We ran optB86b-vdW on nickel indium germanide (Ni₄InGe₃) (space group Im3̄m) and found that its conventional cell volume is 216.9 Å³ and its number of atoms in the cell is 16.
When potassium molybdenum fluoride (KMoF₄) (space group C2/m) is calculated with DFT (r2SCAN), the unit cell volume (Z = 4) is 408.5 Å³ and the volume per atom is 17.02 Å³.
We ran PET-OMAD-S (machine-learned potential) on TiNbWAl intermetallic (space group I4/mmm) and found that its volume of the unit cell (16 atoms) is 258.8 Å³ and its volume per atom is 16.18 Å³.
We ran PET-OMAD-S (machine-learned potential) on RhTeS₂ (space group C2/m) and found that its conventional cell volume (8 atoms) is 165.4 Å³.